First-principles data

Compound	Space group	System	Theory	AMSET hole mobility along the second-best axis at 300 K [cm² V⁻¹ s⁻¹]	Fröhlich scattering fraction for holes in the impurity-free crystal at 300 K [%]	Fröhlich scattering rate for holes in the pristine material at 300 K [per ps]	AMSET carrier mobility at a p-type doping level of 10¹⁹ cm⁻³ and T = 300 K [cm² V⁻¹ s⁻¹]	σ (p = 10¹⁹ cm⁻³, 300 K, AMSET) [S/cm]	Doping-optimised p-type AMSET power factor along the most favourable axis at 300 K [μW/(cm K²)]
AgAlCd₂Se₄	I4̄2m, no. 121	temperature: 300, carriers: holes, doping: 19	r2SCAN	9	94	133.6	12	19	22.8